- gallium tin tantalum oxide GaSn2TaO6 [R3], gap: G0W0: G₀W₀@r2SCAN calculated G0W0 direct quasiparticle gap 3.92 eV
- GaSnO(BO3) [Pmc21], gap: G0W0: G₀W₀@r2SCAN calculated G0W0 direct quasiparticle gap 4.75 eV